DFT results

high-temperature LaBO₃
functional: DFT-r2SCAN
minimum B–O interatomic distance: 1.37 Å
minimum La–O interatomic distance: 2.41 Å

hexagonal Sc₆AlSb₂ (P-62m, #189)
functional: DFT-r2SCAN
minimum Sc–Al interatomic distance: 2.79 Å
minimum Sc–Sb interatomic distance: 2.94 Å

rhombohedral Cs₂CeW₃O₁₂ (R-3m, #166)
functional: DFT-r2SCAN
minimum W–O interatomic distance: 1.88 Å
minimum Ce–O interatomic distance: 2.24 Å
minimum Cs–O interatomic distance: 3.29 Å

cubic Y₆In₂O (Fm-3m, #225)
functional: DFT-r2SCAN
minimum Y–O interatomic distance: 2.42 Å
minimum Y–In interatomic distance: 3.43 Å

monoclinic Na₂LiMnF₆ (P2₁/c, #14)
functional: r²SCAN+U
minimum Mn–F interatomic distance: 1.86 Å
minimum Li–F interatomic distance: 1.91 Å
minimum Na–F interatomic distance: 2.27 Å

monoclinic K₂Au₂ThSe₄ (C2/m, #12)
functional: r²SCAN+rVV10
minimum Au–Se interatomic distance: 2.60 Å
minimum Th–Se interatomic distance: 2.93 Å
minimum K–Se interatomic distance: 3.26 Å

triclinic C₉H₁₀NO₉Sm (P-1, #2)
functional: r²SCAN+rVV10
minimum Sm–O interatomic distance: 2.32 Å

MgMn3O(PO4)3 (P21/m)
functional: r²SCAN+U
minimum P–O interatomic distance: 1.48 Å
minimum Mn–O interatomic distance: 1.86 Å
minimum Mg–O interatomic distance: 1.96 Å

cubic Co₄B₆O₁₃ (I-43m, #217)
functional: r²SCAN+U
minimum B–O interatomic distance: 1.47 Å
minimum Co–O interatomic distance: 1.98 Å

tetragonal CaZr₂Pd₉ (P4/mmm, #123)
functional: DFT-r2SCAN
minimum Zr–Pd interatomic distance: 2.76 Å
distance between nearest palladium atoms: 2.81 Å
minimum Ca–Pd interatomic distance: 2.85 Å

trigonal HgGaSBr (P3m1, #156)
functional: r²SCAN+rVV10
minimum Ga–Br interatomic distance: 2.27 Å
minimum Ga–S interatomic distance: 2.33 Å
minimum Hg–Br interatomic distance: 3.62 Å

monoclinic Tl₂NiI₄Br₂ (C2/m, #12)
functional: r²SCAN+U+rVV10
minimum Ni–Br interatomic distance: 2.52 Å
minimum Ni–I interatomic distance: 2.76 Å
minimum Tl–Br interatomic distance: 3.20 Å

MgFeO(BO3) (Pnma)
functional: r²SCAN+U
minimum B–O interatomic distance: 1.34 Å
minimum Fe–O interatomic distance: 1.97 Å
minimum Mg–O interatomic distance: 2.00 Å

tetragonal RaSrCl₄ (P4/mmm, #123)
functional: r²SCAN+rVV10
minimum Sr–Cl interatomic distance: 3.06 Å
minimum Ra–Cl interatomic distance: 3.20 Å

trigonal KNpSnBr₆ (P-31c, #163)
functional: r²SCAN+rVV10
minimum Np–Br interatomic distance: 2.90 Å
minimum Sn–Br interatomic distance: 2.97 Å
minimum K–Br interatomic distance: 3.25 Å

orthorhombic Pb₂SBr₂ (Cmcm, #63)
functional: r²SCAN+rVV10
minimum Pb–S interatomic distance: 2.73 Å
minimum Pb–Br interatomic distance: 3.05 Å

HgTl (Pm-3m)
functional: DFT-r2SCAN
minimum Hg–Tl interatomic distance: 3.32 Å

Y3InC3 (Pmma)
functional: DFT-r2SCAN
distance between nearest carbon atoms: 1.32 Å
minimum In–C interatomic distance: 2.31 Å
minimum Y–C interatomic distance: 2.35 Å

tetragonal Ba₅Eu₈Zn₄O₂₁ (I4/m, #87)
functional: DFT-r2SCAN
minimum Zn–O interatomic distance: 1.98 Å
minimum Eu–O interatomic distance: 2.31 Å
minimum Ba–O interatomic distance: 2.65 Å

beta-ZrMo₂O₈
functional: DFT-r2SCAN
minimum Mo–O interatomic distance: 1.68 Å
minimum Zr–O interatomic distance: 2.13 Å

SrIrAgGe (P4/nmm)
functional: DFT-r2SCAN
minimum Ir–Ge interatomic distance: 2.46 Å
distance between nearest silver atoms: 2.91 Å
minimum Sr–Ge interatomic distance: 3.23 Å

monoclinic LiTl(SeO₄)₂ (C2/m, #12)
functional: DFT-r2SCAN
minimum Se–O interatomic distance: 1.60 Å
minimum Li–O interatomic distance: 1.98 Å
minimum Tl–O interatomic distance: 2.22 Å

orthorhombic Nb₅VMo₆ (Immm, #71)
functional: DFT-r2SCAN
minimum Nb–Mo interatomic distance: 2.73 Å
minimum V–Mo interatomic distance: 2.74 Å

MnFe8 (I4/mmm)
functional: DFT-r2SCAN
distance between nearest iron atoms: 2.42 Å
minimum Mn–Fe interatomic distance: 2.53 Å

triclinic C₁₀H₁₂Cl₂N₄O₂Zn (P-1, #2)
functional: r²SCAN+rVV10
minimum N–H interatomic distance: 1.01 Å
minimum C–H interatomic distance: 1.08 Å
minimum C–O interatomic distance: 1.23 Å
minimum C–N interatomic distance: 1.28 Å
distance between nearest carbon atoms: 1.39 Å
minimum Zn–N interatomic distance: 1.98 Å

monoclinic Cu₂HgSnTeSe₃ (Cm, #8)
functional: r²SCAN+rVV10
minimum Cu–Se interatomic distance: 2.40 Å
minimum Cu–Te interatomic distance: 2.55 Å
minimum Sn–Se interatomic distance: 2.58 Å
minimum Hg–Se interatomic distance: 2.69 Å

monoclinic TlYGeSe₃ (P2₁/m, #11)
functional: r²SCAN+rVV10
minimum Ge–Se interatomic distance: 2.47 Å
minimum Y–Se interatomic distance: 2.82 Å
minimum Tl–Se interatomic distance: 3.20 Å

monoclinic KTl₂IrCl₈ (P2/m, #10)
functional: r²SCAN+rVV10
minimum Ir–Cl interatomic distance: 2.30 Å
minimum Tl–Cl interatomic distance: 2.82 Å
minimum K–Cl interatomic distance: 3.18 Å

hexagonal ScPdP (P-62m, #189)
functional: DFT-r2SCAN
minimum Pd–P interatomic distance: 2.46 Å
minimum Sc–P interatomic distance: 2.67 Å

trigonal Ti₃CrIn₂C₂ (P3m1, #156)
functional: DFT-r2SCAN
minimum Cr–C interatomic distance: 2.03 Å
minimum Ti–C interatomic distance: 2.11 Å
minimum Cr–In interatomic distance: 2.94 Å
minimum Ti–In interatomic distance: 3.02 Å

Ba2TiNbO6 (Fm-3m)
functional: DFT-r2SCAN
minimum Ti–O interatomic distance: 2.02 Å
minimum Nb–O interatomic distance: 2.03 Å
minimum Ba–O interatomic distance: 2.86 Å

tetragonal CrPd₂Ag (P4/mmm, #123)
functional: DFT-r2SCAN
minimum Cr–Pd interatomic distance: 2.77 Å
minimum Pd–Ag interatomic distance: 2.77 Å